Computed values

Compound & Space group & Method & Daylight transmission at 10 nm thickness [%] & Spectral width of the hyperbolic regime [eV] & Mean interband ε″ (800–2500 nm) \\
\hline
Ba2TaOS3 & Immm & r²SCAN & 85 & 1.14 & 0.34 \\
Li$_{2}$Mg$_{3}$Au$_{2}$Cd & #115 & r²SCAN & 62 & 0.00 & 24 \\